{"compound": "Ga₂Sn₂S₅", "space_group": "Pna2₁", "method": "r2SCAN", "mass per unit volume [g cm⁻³]": 4.09, "E_hull (compound itself excluded from the hull) [meV per atom]": -6, "energy of cohesion [eV per atom]": 3.68, "experiment": "density = 4.23 g/cm³ (orthorhombic, X-ray density)"}
{"compound": "La₅In₄Ge", "space_group": "P4/mmm", "method": "r2SCAN", "ρλ along the worst axis [×10⁻¹⁶ Ω m²]": 41.5}